DFT results

## MoPt2 [Immm], -1.5% uniaxial strain along [100]
PBEsol+DMFT results
calculated band gap Eg: 0.00 eV

## AmCm3(PO4)4 [Cm]
r²SCAN results
net magnetic moment: 0.00 μB per formula unit

## Sc4MgRu3 [P4/mmm]
r²SCAN results
Sc–Ru nearest-neighbor distance: 2.69 Å
nearest-neighbour spacing d(Mg–Mg): 3.23 Å

## Ca2Pt3InGe4 [P-4m2]
r²SCAN results
unscreened Drude plasma energy: 5.08 eV
lowest bare plasma energy over all polarisations: 4.31 eV
lowest plasmon energy ħω_pl: 13.99 eV
LSPR quality factor −ε′/ε″ (λ = 633 nm): 0.27
solar absorptance at zero transmittance: 41 %
luminous transmittance T_lum for a 10 nm thin film: 37 %